formula, symmetry, theory, result
NiPtSb2, No. 164, HSE06, cell volume 74.75 Å³; number of formula units Z 1; volume per atom 18.69 Å³
MgZnGa4O8, No. 216, GFN1-xTB (tight binding), conventional cell volume 634.5 Å³; number of formula units Z 4; volume per atom 11.33 Å³